MnP2O8 [C2/c] was studied in r2SCAN+U, where its unit cell volume (Z = 4) equals 545.6 Å³.
Within r2SCAN+rVV10, Y5SbTe4 [I4/mmm] is found to have a unit-cell volume of 583.2 Å³, a number of atoms in the cell of 20 and a volume per atom of 29.16 Å³.